DFT results

## InAl3As4 [P-43m]
GGA-PBEsol results
cell volume (8 atoms): 192.3 Å³

## HgSnZn2Te4 [C2/m]
PET-OMAD-S (machine-learned potential) results
cell volume (16 atoms): 408.9 Å³

## rhombohedral perovskite lanthanum gallate
GGA-PBEsol results
cell volume (hexagonal axes, 30 atoms): 350.6 Å³

## In2Ga2AlAs5 [I-4m2]
r²SCAN results
cell volume: 499.0 Å³
number of formula units Z: 2

## ordered Ba0.5Sr0.5NiZnSi2 [C222]
r²SCAN+rVV10 results
cell volume: 359.6 Å³
number of atoms in the cell: 20
volume per atom: 17.98 Å³

## TiZrGe [P4/nmm]
MS0 results
cell volume (6 atoms): 109.6 Å³

## RhCo [P-6m2]
PET-OMat-S (machine-learned potential) results
cell volume (2 atoms): 25.43 Å³

## Co2VGa [Fm-3m]
r²SCAN results
cell volume: 187.0 Å³
number of formula units Z: 4

## YPdSi [P6_3/mmc]
r²SCAN results
remark: doubtful: it relaxed to a cell whose proportions differ from the given one's by over 8%
cell volume: 120.1 Å³
number of formula units Z: 2

## Ga2SeTe2 [R-3m]
rVV10 results
cell volume (hexagonal axes): 395.6 Å³
number of formula units Z: 3
volume per atom: 26.37 Å³

## CuAl2-type dimolybdenum boride
r²SCAN results
cell volume (12 atoms): 145.8 Å³

## PCl3 [P-1]
HSE06+D3(BJ) results
cell volume (Z = 2): 223.8 Å³

## BaLaAl2Ge2 [P-3m1]
r²SCAN results
cell volume (6 atoms): 155.6 Å³

## Ti2Co2NiCuIn2 [P-4m2]
GGA-PBEsol results
cell volume: 110.7 Å³
number of formula units Z: 1

## wurtzite-derived zinc silicon nitride
vdW-DF2 results
cell volume (Z = 4): 176.5 Å³

## AgTaCu2 [P-6m2]
TM results
cell volume: 58.90 Å³
number of formula units Z: 1

## Ba2AuNiSb2 [P-6m2]
HSE12 results
cell volume (6 atoms): 179.0 Å³
volume per atom: 29.83 Å³

## ZrHfMo [P3m1]
r²SCAN+rVV10 results
cell volume: 58.50 Å³
number of atoms in the cell: 3

## Sc2TiPd [P4/mmm]
GGA-PBEsol results
cell volume: 74.12 Å³
number of formula units Z: 1

## Ni2HfO5 [Pbam]
HSE results
cell volume (32 atoms): 311.7 Å³

## NaRa3Os2O9 [P-3m1]
r²SCAN results
cell volume (15 atoms): 216.4 Å³

## CsMn2F5 [I422]
r²SCAN results
cell volume (16 atoms): 315.7 Å³

## alpha-zinc phosphide [P4_2/nmc]
SCAN results
cell volume: 722.0 Å³
number of atoms in the cell: 40
volume per atom: 18.05 Å³

## UOCl4 [I4/m]
r²SCAN+rVV10 results
cell volume: 315.4 Å³
number of atoms in the cell: 12

## AgNiCuAl [Pmmm]
PET-OMat-S (machine-learned potential) results
cell volume (4 atoms): 53.84 Å³

## Cd2Zn3Se2Te3 [R3m]
LDA results
cell volume (hexagonal axes): 822.3 Å³
number of atoms in the cell: 30
volume per atom: 27.41 Å³

## Ni6Al5Si [Cmmm]
GGA-PBEsol results
cell volume: 277.3 Å³
number of formula units Z: 2

## ScNiSn [P63mc]
r²SCAN results
cell volume (6 atoms): 109.1 Å³

## BaSrZn2 [R3m]
GGA-PBEsol results
cell volume (hexagonal axes): 420.2 Å³
number of atoms in the cell: 12

## Sr3Au2In7 [C2/m]
r²SCAN results
cell volume: 639.4 Å³
number of atoms in the cell: 24

## B2 CoGa [Pm-3m]
r²SCAN results
cell volume (2 atoms): 23.00 Å³

## VNi2 [Cmcm]
r²SCAN results
cell volume: 134.5 Å³
number of atoms in the cell: 12